- Cs3BiF6 in P21/c: r2SCAN calculated electronic band gap 5.44 eV
- Ba2HOAt in C2/m, at 300 K: r2SCAN+rVV10 median phonon group velocity (heat-carrying modes, κ_max direction) 1.1 km s⁻¹, median relaxation time of heat-carrying phonons along the highest-κ direction 6.9 ps
- Sc2Pt4GaGe in Amm2: r2SCAN Ge quadrupolar coupling magnitude 30.0 MHz, maximum germanium nuclear quadrupole resonance (NQR) frequency 4.91 MHz
- ScAlTiO5 in P21/c: r2SCAN decomposition energy ΔEd (compound minus competing phases) 55 meV atom⁻¹, cohesive energy of the solid 6.75 eV/atom
- La2Ir4ZnAs3 in P-4m2: r2SCAN dNN(Ir–As) 2.42 Å, dNN(Ir–Zn) 2.50 Å, dNN(La–Ir) 3.22 Å
- Y2In3Si in Pmm2: r2SCAN L* (CIELAB colour) 81, color coordinate a* 0.00, CIELAB b* (+ yellow, − blue) 2, chroma in the CIE L*a*b* colour space 2
- BaGa3AlThN6 in P1: r2SCAN volume per atom 14.0 Å3/atom
- BiAsSe3 in R3m, at 2 GPa: sX-LDA volume per atom 23.6 Å3/atom